Calculations on melt-quenched amorphous Si39Sb19Te11Se31 with r²SCAN+rVV10 (remark: a learned potential made the glass; its conductivities tend to be high) yield a κ_min (Cahill-Pohl, 300 K) of 0.37 W m⁻¹ K⁻¹, a Cahill minimum lattice thermal conductivity κ_min at high temperature of 0.38 W m⁻¹ K⁻¹, a vL of 2.99 km/s and a transverse sound velocity of 1.71 km/s.
Calculations on melt-quenched amorphous Ge18Se82 with r²SCAN+rVV10 (remark: a learned potential made the glass; its conductivities tend to be high) yield a κ_min (Cahill-Pohl, 300 K) of 0.24 W m⁻¹ K⁻¹, a Cahill minimum lattice thermal conductivity κ_min at high temperature of 0.24 W m⁻¹ K⁻¹, a vL of 2.06 km/s and a transverse sound velocity of 1.11 km/s.
Calculations on melt-quenched amorphous 56.2Al2O3·34.4SiO2·9.4BaO with r²SCAN+rVV10 (remark: a learned potential made the glass) yield a κ_min (Cahill-Pohl, 300 K) of 1.2 W m⁻¹ K⁻¹, a Cahill minimum lattice thermal conductivity κ_min at high temperature of 1.5 W m⁻¹ K⁻¹, a vL of 6.53 km/s and a transverse sound velocity of 3.73 km/s.
Calculations on melt-quenched amorphous C81H19 (at.%, mass density 2.206 g cm⁻³) with r²SCAN+rVV10 (remark: a learned potential made the glass) yield a κ_min (Cahill-Pohl, 300 K) of 1.9 W m⁻¹ K⁻¹, a Cahill minimum lattice thermal conductivity κ_min at high temperature of 3.5 W m⁻¹ K⁻¹, a vL of 11.4 km/s and a transverse sound velocity of 6.30 km/s.